{"formula": "orthorhombic Zn2Ni6Mn", "sg": "No. 69", "xc": "DFT-r2SCAN", "cell volume (36 atoms) [Å³]": 407.9}
{"formula": "orthorhombic WCrVMnO8", "sg": "No. 35", "xc": "DFT-PBEsol", "conventional cell volume (Z = 2) [Å³]": 244.8}
{"formula": "rhombohedral AuPd2Fe", "sg": "No. 166", "xc": "EAM (force field)", "cell volume V (hexagonal axes, 12 atoms) [Å³]": 175.3}
{"formula": "monoclinic ReV5N3", "sg": "No. 8", "xc": "DFT-r2SCAN", "cell volume (18 atoms) [Å³]": 190.1}
{"formula": "cubic LiNa3F4", "sg": "No. 221", "xc": "DFT-PBE", "volume of the conventional unit cell (8 atoms) [Å³]": 96.16}
{"formula": "ZrCo2Ge2", "sg": "I4/mmm", "xc": "DFT-r2SCAN", "volume of the unit cell [Å³]": 145.7, "number of atoms in the cell": 10}
{"formula": "vacancy-ordered double perovskite Cs2TeCl6", "xc": "DFT-PBEsol", "unit cell volume (36 atoms) [Å³]": 1136}
{"formula": "orthorhombic MoV4Ti", "sg": "No. 65", "xc": "PET-OMat-S (machine-learned potential)", "cell volume (12 atoms) [Å³]": 172.3, "volume per atom [Å³]": 14.35}